Formula, Space group, System, Functional, Remark, Result
TbPt₂Ge₂, "P4/nmm, #129", -, r²SCAN, -, formation enthalpy -0.95 eV atom⁻¹
GaCl₂, "Pnna, #52", -, r²SCAN+rVV10, -, elastic tensor component C11 33.4 GPa; elastic tensor component C12 13.1 GPa; elastic tensor component C13 10.5 GPa; elastic tensor component C22 25.1 GPa; elastic tensor component C23 8.3 GPa; elastic tensor component C33 29.7 GPa
Ca2Ni2Al3, C2/m, -, r²SCAN, -, shear modulus G 44.9 GPa; modulus of elasticity 111 GPa; negative ratio of transverse to axial strain 0.24; calculated density 3.53 g/cm³; bulk modulus (K) 68.5 GPa; universal anisotropy index A^U 1.2
CaRuRhAs₂, "I4̄m2, #119", -, r²SCAN, -, "absorption cross section per particle volume (C_abs/V) for a small sphere immersed in water, 400 to 700 nm 20 μm²/μm³; absorption cross section per particle volume (C_abs/V) for a small sphere immersed in water, 700 to 1350 nm 6.1 μm²/μm³"
In₇N₂PAs₄, "Imm2, #44", -, r²SCAN, -, formation enthalpy -0.17 eV atom⁻¹
CoNi₃Si₈, "Pm3̄m, #221", -, r²SCAN, -, shear modulus G 86 GPa; modulus of elasticity 222 GPa
chalcopyrite-type CuPN₂, -, "Cu-site vacancy (V_Cu), in equilibrium with the competing phases the host would decompose into", r²SCAN with HSE06 band edges, further charges may be stable, formation energy in the 0 charge state with the Fermi level at the valence band maximum 0.41 eV; formation energy in the -1 charge state with the Fermi level at the valence band maximum 0.96 eV
(110)-oriented KCuO₂ surface, "Cmcm, #63", "outermost layer K, subsurface 2 O, from the bulk band edges", r²SCAN, -, surface ionisation energy 3.90 eV
ordered GeS₀.₂₅Se₀.₅Te₀.₂₅, "C2/m, #12", -, GGA-PBEsol, without LO-TO splitting, highest Γ-point phonon frequency 184 cm-1
SrCu₂O₃, "Cmmm, #65", -, PBEsol+U, -, ν of the strongest IR band 506 cm-1; absolute infrared intensity of the most intense band 1192 km/mol; infrared intensity sum 3244 km/mol; highest polar LO phonon frequency 655 cm-1
Rb2TlMgF5, Immm, -, r²SCAN, -, m_e*[100] 0.83 m₀; electron m* (∥ c) 0.94 m₀; electron mass parallel to the b-axis 1.1 m₀
SrCuSeF, "P4/nmm, #129", "Sr-site vacancy (V_Sr), optimal growth conditions for forming the defect", r²SCAN with HSE06 band edges, further charges may be stable, formation energy in the -2 charge state with the Fermi level at the valence band maximum 2.47 eV